Simulation summary

At the r2SCAN + spin-orbit coupling level, Rb4YAc3O8 (R-3m) shows a hole-band spin splitting of 0.00 meV, a spin-splitting coefficient αVB of 0.00 eV Å, a spin splitting ΔCB of 0.00 meV and a spin-splitting coefficient αCB of 0.00 eV Å.